Task: estimate the hybrid DFT (HSE06) result for ScInTe₂ (R3m).
Answer: mean density of states in a window of roughly ±0.4 eV centred on EF 0.167 states/eV per atom